| compound | symmetry | method | result |
|---|---|---|---|
| indium thiobromide (InSBr) | P21/c, #14 | r2SCAN+rVV10 | number of 5s electrons per indium atom in filled states 0.9; occupied In 5s band center relative to the valence band maximum -5.40 eV; number of 5p electrons per indium atom in filled states 1.5; number of 3p electrons per sulfur atom in filled states 4.6; occupied S 3p band center relative to the valence band maximum -1.64 eV; number of 4p electrons per bromine atom in filled states 5.3 |
| ThGe | Fm-3m | r2SCAN | number of 4p electrons per germanium atom in filled states 2.9; band center ε_4p − E_F of occupied Ge states -1.49 eV |
| La2Al2I | P63/mmc | r2SCAN+rVV10 | number of 5d electrons per lanthanum atom in filled states 2.3; band center ε_5d − E_F of occupied La states -1.94 eV; number of 4f electrons per lanthanum atom in filled states 0.1; band center ε_4f − E_F of occupied La states -1.89 eV; number of 3p electrons per aluminum atom in filled states 2.2; band center ε_3p − E_F of occupied Al states -2.13 eV |
| Cr3RhP4 | Pm | r2SCAN | number of 3d electrons per chromium atom in filled states 5.1; band center ε_3d − E_F of occupied Cr states -2.62 eV; number of 4d electrons per rhodium atom in filled states 8.2; band center ε_4d − E_F of occupied Rh states -3.77 eV; number of 3p electrons per phosphorus atom in filled states 3.6; band center ε_3p − E_F of occupied P states -4.46 eV |
| C6Br2F4 | P21/c, #14 | r2SCAN+rVV10 | number of 2p electrons per carbon atom in filled states 2.4; occupied C 2p band center relative to the valence band maximum -5.64 eV; number of 4p electrons per bromine atom in filled states 5.0; occupied Br 4p band center relative to the valence band maximum -2.32 eV; number of 2p electrons per fluorine atom in filled states 5.2; occupied F 2p band center relative to the valence band maximum -6.15 eV |
| Sc6Ni5Ga | Cmmm, #65 | r2SCAN | number of 4p electrons per gallium atom in filled states 2.8; band center ε_4p − E_F of occupied Ga states -2.50 eV |
| stannite Cu2HgSiTe4 | I-42m | r2SCAN+rVV10 | number of 3d electrons per copper atom in filled states 9.8; occupied Cu 3d band center relative to the valence band maximum -2.42 eV; number of 5d electrons per mercury atom in filled states 10; occupied Hg 5d band center relative to the valence band maximum -7.43 eV; number of 3p electrons per silicon atom in filled states 2.5; number of 5s electrons per tellurium atom in filled states 1.8 |
| CrNi2Rh | Pmm2 | r2SCAN | number of 3d electrons per chromium atom in filled states 5.0; band center ε_3d − E_F of occupied Cr states -2.32 eV; number of 3d electrons per nickel atom in filled states 8.8; band center ε_3d − E_F of occupied Ni states -1.90 eV; number of 4d electrons per rhodium atom in filled states 8.3; band center ε_4d − E_F of occupied Rh states -3.11 eV |
| CaAl12Si4O27 | P-3, #147 | r2SCAN | number of 3p electrons per aluminum atom in filled states 0.7; occupied Al 3p band center relative to the valence band maximum -4.16 eV; number of 3p electrons per silicon atom in filled states 0.9; occupied Si 3p band center relative to the valence band maximum -4.93 eV; number of 2p electrons per oxygen atom in filled states 5.2; occupied O 2p band center relative to the valence band maximum -2.97 eV |
| Sr2Au4ZnSn3 | P-4m2 | r2SCAN | number of 5d electrons per gold atom in filled states 9.7; band center ε_5d − E_F of occupied Au states -4.99 eV; number of 3d electrons per zinc atom in filled states 10; band center ε_3d − E_F of occupied Zn states -7.52 eV; number of 5s electrons per tin atom in filled states 1.6; band center ε_5s − E_F of occupied Sn states -7.60 eV |
| gadolinium ferrite (GdFeO3) | Pnma, #62 | r2SCAN+U | number of 5d electrons per gadolinium atom in filled states 1.2; occupied Gd 5d band center relative to the valence band maximum -3.05 eV; number of 4f electrons per gadolinium atom in filled states 7.1; occupied Gd 4f band center relative to the valence band maximum -2.77 eV; number of 3d electrons per iron atom in filled states 5.7; occupied Fe 3d band center relative to the valence band maximum -5.45 eV |
| CaCu3Ga5 | Cmcm, #63 | r2SCAN | number of 3d electrons per copper atom in filled states 9.7; band center ε_3d − E_F of occupied Cu states -3.72 eV; number of 4s electrons per gallium atom in filled states 1.2; band center ε_4s − E_F of occupied Ga states -6.61 eV; number of 4p electrons per gallium atom in filled states 2.4; band center ε_4p − E_F of occupied Ga states -3.76 eV |
| Mn2Pt5Cu | I4/mmm, #139 | r2SCAN | number of 3d electrons per manganese atom in filled states 5.5; band center ε_3d − E_F of occupied Mn states -2.90 eV; number of 5d electrons per platinum atom in filled states 9.0; band center ε_5d − E_F of occupied Pt states -3.39 eV; number of 3d electrons per copper atom in filled states 9.8; band center ε_3d − E_F of occupied Cu states -2.31 eV |
| Ca3Au2Ga7 | R-3m, #166 | r2SCAN | number of 5d electrons per gold atom in filled states 9.6; band center ε_5d − E_F of occupied Au states -5.21 eV; number of 4s electrons per gallium atom in filled states 1.2; band center ε_4s − E_F of occupied Ga states -6.36 eV; number of 4p electrons per gallium atom in filled states 2.5; band center ε_4p − E_F of occupied Ga states -3.35 eV |
| SrLa2Ge6 | P6/mmm, #191 | r2SCAN | number of 5d electrons per lanthanum atom in filled states 2.1; band center ε_5d − E_F of occupied La states -2.43 eV; number of 4f electrons per lanthanum atom in filled states 0.2; band center ε_4f − E_F of occupied La states -1.40 eV; number of 4s electrons per germanium atom in filled states 1.4; band center ε_4s − E_F of occupied Ge states -8.58 eV |
| RbHo(SeO4)2 | P-3, #147 | r2SCAN | number of 4p electrons per rubidium atom in filled states 6.0; occupied Rb 4p band center relative to the valence band maximum -7.77 eV; number of 5d electrons per holmium atom in filled states 1.2; occupied Ho 5d band center relative to the valence band maximum -3.13 eV; number of 4p electrons per selenium atom in filled states 1.4; occupied Se 4p band center relative to the valence band maximum -5.04 eV |
| PbMgOsO6 | P312, #149 | r2SCAN | number of 2p electrons per oxygen atom in filled states 4.9; band center ε_2p − E_F of occupied O states -3.59 eV |
| Mn6Ga2C | P4/mmm, #123 | r2SCAN | number of 3d electrons per manganese atom in filled states 5.6; band center ε_3d − E_F of occupied Mn states -2.99 eV; number of 4s electrons per gallium atom in filled states 1.4; band center ε_4s − E_F of occupied Ga states -7.25 eV; number of 4p electrons per gallium atom in filled states 2.8; band center ε_4p − E_F of occupied Ga states -3.31 eV |
| C13H15NOS2 | P21, #4 | r2SCAN+rVV10 | number of 2p electrons per carbon atom in filled states 2.8; occupied C 2p band center relative to the valence band maximum -4.79 eV; number of 1s electrons per hydrogen atom in filled states 0.7; occupied H 1s band center relative to the valence band maximum -5.27 eV; number of 2p electrons per oxygen atom in filled states 4.6; occupied O 2p band center relative to the valence band maximum -3.41 eV |
| BaAg2Au | R3m | r2SCAN | number of 5p electrons per barium atom in filled states 6.0; band center ε_5p − E_F of occupied Ba states -14.01 eV; number of 4d electrons per silver atom in filled states 9.9; band center ε_4d − E_F of occupied Ag states -4.68 eV; number of 5d electrons per gold atom in filled states 9.8; band center ε_5d − E_F of occupied Au states -4.27 eV |
| InTaO4 | Pbcn | r2SCAN | number of 2p electrons per oxygen atom in filled states 4.9; occupied O 2p band center relative to the valence band maximum -2.31 eV |
| CH4NaO7P2Sm | P21/c, #14 | r2SCAN+rVV10 | number of 3p electrons per phosphorus atom in filled states 1.2; occupied P 3p band center relative to the valence band maximum -4.72 eV; number of 2p electrons per oxygen atom in filled states 5.0; occupied O 2p band center relative to the valence band maximum -2.56 eV |
| C16H13BBrNO2 | P21, #4 | r2SCAN+rVV10 | number of 2p electrons per carbon atom in filled states 2.8; occupied C 2p band center relative to the valence band maximum -4.61 eV; number of 1s electrons per hydrogen atom in filled states 0.7; occupied H 1s band center relative to the valence band maximum -5.32 eV; number of 2p electrons per boron atom in filled states 1.3; occupied B 2p band center relative to the valence band maximum -4.75 eV |
| Ti3PtN | Pm-3m, #221 | r2SCAN | number of 3d electrons per titanium atom in filled states 2.7; band center ε_3d − E_F of occupied Ti states -2.40 eV; number of 5d electrons per platinum atom in filled states 8.9; band center ε_5d − E_F of occupied Pt states -3.74 eV; number of 2p electrons per nitrogen atom in filled states 4.2; band center ε_2p − E_F of occupied N states -5.63 eV |
| ZrCu2Ga2 | I4/mmm, #139 | r2SCAN | number of 4d electrons per zirconium atom in filled states 3.0; band center ε_4d − E_F of occupied Zr states -1.82 eV; number of 3d electrons per copper atom in filled states 9.7; band center ε_3d − E_F of occupied Cu states -3.34 eV; number of 4s electrons per gallium atom in filled states 1.1; band center ε_4s − E_F of occupied Ga states -7.18 eV |
| KHf2(AsO4)3 | R-3c, #167 | r2SCAN | number of 4p electrons per arsenic atom in filled states 1.1; occupied As 4p band center relative to the valence band maximum -4.63 eV; number of 2p electrons per oxygen atom in filled states 5.0; occupied O 2p band center relative to the valence band maximum -2.18 eV |
| W2MoTe2Se4 | P3m1, #156 | r2SCAN+rVV10 | number of 5p electrons per tellurium atom in filled states 4.1; occupied Te 5p band center relative to the valence band maximum -3.32 eV; number of 4p electrons per selenium atom in filled states 4.2; occupied Se 4p band center relative to the valence band maximum -3.92 eV |
| Ba2In4Ga3Sn | P-4m2, #115 | r2SCAN | number of 4s electrons per gallium atom in filled states 1.2; band center ε_4s − E_F of occupied Ga states -6.33 eV; number of 4p electrons per gallium atom in filled states 2.4; band center ε_4p − E_F of occupied Ga states -2.93 eV; number of 5s electrons per tin atom in filled states 1.4; band center ε_5s − E_F of occupied Sn states -7.43 eV |
| Ca(SCN)2·4H2O | P3221 | r2SCAN+rVV10 | number of 1s electrons per hydrogen atom in filled states 0.4; occupied H 1s band center relative to the valence band maximum -7.45 eV; number of 3p electrons per sulfur atom in filled states 4.3; occupied S 3p band center relative to the valence band maximum -1.72 eV |
| Gd5Sn3O | P63/mcm, #193 | r2SCAN | number of 5d electrons per gadolinium atom in filled states 2.0; band center ε_5d − E_F of occupied Gd states -2.15 eV; number of 4f electrons per gadolinium atom in filled states 7.0; band center ε_4f − E_F of occupied Gd states -5.54 eV; number of 5s electrons per tin atom in filled states 1.3; band center ε_5s − E_F of occupied Sn states -7.27 eV |
| CaBi6O4(PO4)4 | P-1, #2 | r2SCAN | number of 2p electrons per oxygen atom in filled states 5.0; occupied O 2p band center relative to the valence band maximum -2.68 eV |
| BaNi(PO4)2 | P-3, #147 | r2SCAN+U | number of 2p electrons per oxygen atom in filled states 5.0; occupied O 2p band center relative to the valence band maximum -2.56 eV |